## MgCd2Se2Te [No. 44]
r2SCAN meta-GGA results
cell volume (Z = 2): 361.7 Å³